- W3MgK4O12 in P-1, triclinic: r2SCAN meta-GGA energy above the convex hull 4 meV per atom, atomisation energy per atom 5.61 eV/atom, density 4.36 g/cm3, E_form (SOC) -2.446 eV/atom